Computed values

Within WC, Hf₂ZnCu (P4/mmm, tetragonal) is found to have a conventional cell volume (4 atoms) of 67.66 Å³.

Within MACE-MPA-0 (machine-learned potential), K₂AgIrCl₆ (P3̄m1, trigonal) is found to have a unit-cell volume (Z = 1) of 291.7 Å³.

Rh₂Co₃ (I4/mmm, tetragonal) was studied in OFR2, where its conventional cell volume (10 atoms) equals 117.9 Å³.

Sc₆Ru₇Ga₁₆ (Fm3̄m, cubic) was studied in r²SCAN, where its conventional cell volume (Z = 4) equals 1873 Å³ and its volume per atom equals 16.15 Å³.